r2SCAN+rVV10 gives BaSrPtGa (space group R3m) a size of the Sr NMR quadrupolar coupling CQ of 3.13 MHz, a highest NQR transition frequency for Sr of 0.522 MHz, an EFG Vzz (Ga) of 10.8 ×10²¹ V/m², a η of the EFG at Ga of 0.00, a size of the Ga NMR quadrupolar coupling CQ of 44.6 MHz and a highest NQR transition frequency for Ga of 22.3 MHz. r2SCAN gives GaCo₄V₃ (space group Fmmm, orthorhombic) an average volume per atom of 11.9 Å^3/atom. r2SCAN+rVV10 predicts that C₄H₅ErN₂O₇S (space group P2₁/c, monoclinic) has an effective mass of electrons of 14.00 mₑ. HSE03 gives GeSi₇C₂ (space group R3m, rhombohedral) ((0001) biaxial strain, ε = -3%) an average volume per atom of 15.6 Å^3/atom. r2SCAN predicts that AgAsO3 (space group R-3) has a phonon thermal conductivity κph in the direction where it is highest, from the Boltzmann equation with r2SCAN at 300 K of 4.59 W/m-K. GFN1-xTB (tight binding) gives a neutral tungsten-on-niobium antisite (W(Nb)) in WNbS₄ (space group P1, triclinic) (36 atoms per supercell) a mean density of states in a window of roughly ±0.4 eV centred on EF of 0.630 states/eV per atom. HSE06 gives ZnPd₃Lu₂Si₄ (space group P4̄m2, tetragonal) (remark: doubtful) a mean density of states in a window of roughly ±0.2 eV centred on EF of 0.258 states/eV per atom. HSE06 predicts that H₈N₂ClF (space group F4̄3m, cubic) has an average volume per atom of 8.0 Å^3/atom. a dielectric-dependent hybrid with spin–orbit coupling predicts that a CaZrO₃/NaNb₀.₂₅Ta₀.₇₅O₃ heterostructure on a (001) BaTiO₃ substrate has a valence band lineup (CaZrO3 measured from NaNb0.25Ta0.75O3) of -0.377 eV, a calculated band gap Eg of CaZrO₃ of 6.174 eV and a calculated band gap Eg of NaNb0.25Ta0.75O3 of 3.656 eV. r2SCAN+rVV10 with HSE06 band edges predicts that a film of Sr₃Ti₂O₇(001) on SrTiO₃(100) has a valence band lineup (Sr₃Ti₂O₇ measured from SrTiO₃) of -0.196 eV and a conduction band lineup (Sr₃Ti₂O₇ measured from SrTiO₃) of -0.0789 eV. PBEsol gives Sn₂Ru (space group I4/mcm, tetragonal) a mean density of states in a window of roughly ±0.4 eV centred on EF of 0.680 states/eV per atom. r2SCAN predicts that CoNi2Rh (space group I-4m2) has a maximum ρλ over the transport axes of 7.74 ×10⁻¹⁶ Ω m² and a transport spin polarisation of 32 %. HSE06 predicts that Mg3Zn3S2Te3Se (space group Cm) has a calculated energy band gap of 2.44 eV. r2SCAN gives Na2Cu(SO4)2·6H2O (space group P21/c) an E_form of -1.30 eV per atom. rev-vdW-DF2 predicts that AlGaSeS (space group P3m1, trigonal) ((0001) biaxial strain, ε = -2%) has a strain-induced change in total energy of 7.465 meV atom⁻¹ and a half-trace of the in-plane stress tensor (compression negative) of -2.530 GPa. r2SCAN+rVV10 predicts that C10H10AgF6N4PS (space group P21212) has a mean F Bader volume of 14.4 Å³.